Simulation summary

Compound & Symmetry & Method & Result \\
\hline
AlCm3S6 & #36 & DFT-r2SCAN & energy separation to the next valence band of the same spin 0.00 eV \\
Co2CuF6 & #136 & r²SCAN+U & energy separation to the next valence band of the same spin 0.14 eV \\
CrScBr6 & #163 & r²SCAN+U+rVV10 & energy separation to the next valence band of the same spin 0.00 eV \\
LaCr(AsO4)2 & P-3m1 & r²SCAN+U & energy separation to the next valence band of the same spin 0.04 eV \\
BaCoP2O8 & #148 & r²SCAN+U & energy separation to the next valence band of the same spin 0.00 eV \\
PaInRbCl6 & #163 & r²SCAN+rVV10 & energy separation to the next valence band of the same spin 0.00 eV; energy separation between the spin-up and spin-down valence-band maxima 1.66 eV \\
VNiSbO6 & #163 & r²SCAN+U & energy separation to the next valence band of the same spin 0.04 eV \\
RuInO4 & #13 & DFT-r2SCAN & energy separation to the next valence band of the same spin 0.15 eV \\
CuAc2O4 & #139 & DFT-r2SCAN & energy separation to the next valence band of the same spin 0.21 eV \\
Ag4Cu6F19 & I23 & DFT-r2SCAN & energy separation to the next valence band of the same spin 0.00 eV \\
CrLiBO3 & #2 & r²SCAN+U & energy separation to the next valence band of the same spin 0.01 eV \\
IrCoSr2O6 & #2 & r²SCAN+U & energy separation to the next valence band of the same spin 0.00 eV \\
NpMgNa2Se4 & #10 & DFT-r2SCAN & energy separation to the next valence band of the same spin 0.19 eV \\
IrP2O7 & #2 & DFT-r2SCAN & energy separation to the next valence band of the same spin 0.03 eV \\
BiGdRa2O6 & #148 & DFT-r2SCAN & energy separation to the next valence band of the same spin 0.06 eV \\
MnPr2BaS5 & #140 & DFT-r2SCAN & energy separation to the next valence band of the same spin 0.00 eV \\